Calculated properties

Crystal, Space group, Functional, Remark, Result
AsO4Zr, #8, r²SCAN, signs depend on the cell's orientation, piezoelectric strain coefficient (d11) -1.0 pC/N; piezoelectric strain coefficient (d12) 0.9 pC/N; piezoelectric strain coefficient (d13) 1.2 pC/N; piezoelectric strain coefficient (d15) -5.7 pC/N; piezoelectric strain coefficient (d24) 0.3 pC/N; piezoelectric strain coefficient (d26) 0.6 pC/N
MgBeTe2, P-4m2, r2SCAN+rVV10 and r2SCAN, signs depend on the cell's orientation, piezoelectric strain coefficient (d15) -2.9 pC/N; piezoelectric strain coefficient (d31) 0.8 pC/N
Ba3F16Mg4Sr, #8, r²SCAN, signs depend on the cell's orientation, piezoelectric strain coefficient (d11) 12.8 pC/N; piezoelectric strain coefficient (d12) 5.6 pC/N; piezoelectric strain coefficient (d13) -20.7 pC/N; piezoelectric strain coefficient (d15) 5.6 pC/N; piezoelectric strain coefficient (d24) 1.1 pC/N; piezoelectric strain coefficient (d26) 2.6 pC/N
LiP5, #33, r²SCAN, signs depend on the cell's orientation, piezoelectric strain coefficient (d15) 1.1 pC/N; piezoelectric strain coefficient (d24) 23.9 pC/N; piezoelectric strain coefficient (d31) -2.8 pC/N; piezoelectric strain coefficient (d32) 1.2 pC/N; piezoelectric strain coefficient (d33) -3.3 pC/N
AlNb3(PO4)6, R3, r²SCAN, signs depend on the cell's orientation, piezoelectric strain coefficient (d11) 0.0 pC/N; piezoelectric strain coefficient (d14) -1.3 pC/N; piezoelectric strain coefficient (d15) 1.0 pC/N; piezoelectric strain coefficient (d22) 0.4 pC/N; piezoelectric strain coefficient (d31) 0.5 pC/N; piezoelectric strain coefficient (d33) -2.3 pC/N
AlAs2In, #160, r2SCAN+rVV10 and r2SCAN, signs depend on the cell's orientation, piezoelectric strain coefficient (d15) 1.2 pC/N; piezoelectric strain coefficient (d22) 0.3 pC/N; piezoelectric strain coefficient (d31) 0.1 pC/N; piezoelectric strain coefficient (d33) -0.2 pC/N
Au3Bi4Y3, #220, r2SCAN+rVV10 and r2SCAN, signs depend on the cell's orientation, piezoelectric strain coefficient (d14) -19.2 pC/N
Cu2S3SeSnZn, #1, r²SCAN, signs depend on the cell's orientation, piezoelectric strain coefficient (d21) -0.7 pC/N; piezoelectric strain coefficient (d22) 0.2 pC/N; piezoelectric strain coefficient (d23) 0.0 pC/N; piezoelectric strain coefficient (d24) 1.2 pC/N; piezoelectric strain coefficient (d25) 3.1 pC/N; piezoelectric strain coefficient (d26) -0.3 pC/N
MgNb4O10, #1, r²SCAN, signs depend on the cell's orientation, piezoelectric strain coefficient (d21) 0.2 pC/N; piezoelectric strain coefficient (d22) -0.5 pC/N; piezoelectric strain coefficient (d23) -2.8 pC/N; piezoelectric strain coefficient (d24) 3.1 pC/N; piezoelectric strain coefficient (d25) -1.4 pC/N; piezoelectric strain coefficient (d26) 0.6 pC/N
As4Ga3In, #215, r2SCAN+rVV10 and r2SCAN, signs depend on the cell's orientation, piezoelectric strain coefficient (d14) -3.4 pC/N
inverse spinel nickel gallate, #91, r2SCAN+U and PBEsol+U, signs depend on the cell's orientation, piezoelectric strain coefficient (d14) 0.0 pC/N
AlCrNiO4, #91, r2SCAN+U and HSE06, signs depend on the cell's orientation, piezoelectric strain coefficient (d14) 0.2 pC/N